Within DFT-r2SCAN, monoclinic SrCa2Si6 (No. 12) is found to have a calculated bandgap energy of 0.0 eV.